Calculated properties

formula, space group, theory, remark, result
monoclinic Sc6In3PN2, "C2/m, No. 12", PET-OMat-S (machine-learned potential), -, volume of the conventional unit cell (Z = 2) 453.7 Å³; volume per atom 18.90 Å³
kesterite Cu2BeSnSe4, -, DFT (r2SCAN), -, volume of the conventional unit cell (16 atoms) 344.6 Å³; volume per atom 21.54 Å³
ZrSn4S2Se8, Cm, rVV10, -, volume of the conventional unit cell (30 atoms) 790.8 Å³; volume per atom 26.36 Å³
cubic CoGe, "Pm-3m, No. 221", revPBE, -, volume of the conventional unit cell 25.58 Å³; number of atoms in the cell 2; volume per atom 12.79 Å³
orthorhombic ordered AlSeCl0.5Br0.5, "Pmm2, No. 25", PBEsol+D3(BJ), -, volume of the conventional unit cell (6 atoms) 127.8 Å³
NiVTe2, Pmna, r2SCAN+rVV10, -, volume of the conventional unit cell (16 atoms) 350.2 Å³
tetragonal HfZr4O10, "I4/mmm, No. 139", SevenNet-l3i5+D3(BJ) (machine-learned potential), -, volume of the conventional unit cell 333.1 Å³; number of formula units Z 2
rhombohedral YScO3, "R3c, No. 161", DFT-PBEsol, -, "volume of the conventional unit cell (hexagonal axes, Z = 6) 380.0 Å³; volume per atom 12.67 Å³"
rhombohedral HfTeH2, "R3m, No. 160", mBEEF, -, volume of the conventional unit cell (hexagonal axes) 162.0 Å³; number of atoms in the cell 12
orthorhombic TaNi2Pd, "Pmmn, No. 59", DFT-PBEsol, -, volume of the conventional unit cell (Z = 2) 103.7 Å³; volume per atom 12.96 Å³
rhombohedral Sc3Bi2AgSe8, "R3m, No. 160", MACE-MPA-0 (machine-learned potential), -, "volume of the conventional unit cell (hexagonal axes, Z = 3) 1184 Å³"
double perovskite Ca2CrWO6, -, DFT-PBE, -, volume of the conventional unit cell (20 atoms) 229.8 Å³
green phase BaYb2CuO5, -, B3LYP, -, volume of the conventional unit cell 494.6 Å³; number of formula units Z 4; volume per atom 13.74 Å³
orthorhombic HfSnGeSiO8, "Imm2, No. 44", SevenNet-l3i5 (machine-learned potential), -, volume of the conventional unit cell 259.3 Å³; number of atoms in the cell 24
GeTe2, P-3m1, SevenNet-l3i5 (machine-learned potential), -, volume of the conventional unit cell (3 atoms) 83.61 Å³; volume per atom 27.87 Å³
zircon-type LuPO4, -, DFT-PBEsol, -, volume of the conventional unit cell 274.1 Å³; number of atoms in the cell 24
Sr2CaB2Se6, C2/m, N12, -, volume of the conventional unit cell 561.7 Å³; number of atoms in the cell 22
rhombohedral HfNbC2, "R3m, No. 160", DFT-PBEsol, -, "volume of the conventional unit cell (hexagonal axes, 12 atoms) 142.4 Å³"
triclinic BiTe2Cl4, "P-1, No. 2", DFT (LDA), doubtful: it relaxed to a cell whose proportions differ from the given one's by over 8%, volume of the conventional unit cell 415.8 Å³; number of atoms in the cell 14
trigonal GaAl5P3As3, "P3m1, No. 156", rev-vdW-DF2, -, volume of the conventional unit cell 266.0 Å³; number of formula units Z 1; volume per atom 22.17 Å³
orthorhombic CsCuZrS3, "Cmcm, No. 63", BLYP, -, volume of the conventional unit cell (Z = 4) 628.3 Å³; volume per atom 26.18 Å³
Pd3NiGeSi3, Pm, optB88-vdW, -, volume of the conventional unit cell (Z = 1) 120.2 Å³
cubic MnPo, "F-43m, No. 216", HSE06+D3, -, volume of the conventional unit cell 266.6 Å³; number of formula units Z 4; volume per atom 33.33 Å³
alpha-quartz SiO2, -, DFT-PBEsol, -, volume of the conventional unit cell 116.1 Å³; number of formula units Z 3; volume per atom 12.90 Å³